Calculated properties

1. Ti-Cr-Co compound TiCrCo10 (P1, triclinic): OFR2 (remark: doubtful; another spin order may be lower) total magnetic moment 9.94 μB per formula unit
2. V2CoBC (Pnnm): DFT-PBE total magnetic moment 0.01 μB per formula unit
3. MnTe2 (manganese telluride) (C2/m, monoclinic): BEEF-vdW (remark: another spin order may be lower) total magnetic moment 3.03 μB per formula unit
4. V-Pt compound VPt3 (P6_3/mmc, hexagonal): AM05 (remark: other calculations of this phase find no net moment) total magnetic moment 0.54 μB per formula unit
5. Co3Ni7Si2 (P-3m1): DFT-r2SCAN total magnetic moment 0.00 μB per formula unit
6. YCuSi (P63/mmc): DFT-r2SCAN total magnetic moment 0.00 μB per formula unit
7. Ti-Fe-In compound Ti4Fe2In5 (P2/m, monoclinic): DFT-r2SCAN total magnetic moment 0.00 μB per formula unit
8. VRe3C (P63/mmc): DFT-r2SCAN total magnetic moment 0.00 μB per formula unit
9. NbOBr3 (P-42_1m, tetragonal): r2SCAN+D4 total magnetic moment 0.00 μB per formula unit
10. Pd-Ni-In compound PdNi2In (P4/mmm, tetragonal): HSE03 (remark: doubtful: it relaxed to a cell whose proportions differ from the given one's by over 8%; another spin order may be lower) total magnetic moment 1.60 μB per formula unit
11. LaMnCoGe2 (I-4m2): DFT-r2SCAN total magnetic moment 0.00 μB per formula unit
12. RuCO3 (R-3c, rhombohedral): DFT-r2SCAN total magnetic moment 0.00 μB per formula unit
13. YCoSi (yttrium cobalt silicide) (Pnma, orthorhombic): DFT-r2SCAN total magnetic moment 0.00 μB per formula unit
14. LiFeAs (lithium iron arsenide) (P4/nmm, tetragonal): LAK (remark: other calculations of this phase find no net moment) total magnetic moment 2.75 μB per formula unit
15. MnFeIr2Co2Pb2 (P-4m2, tetragonal): BEEF-vdW (remark: another spin order may be lower) total magnetic moment 10.96 μB per formula unit
16. MnTi7O16 (P-1): DFT-r2SCAN (remark: the magnetic order is undecided) total magnetic moment 3.00 μB per formula unit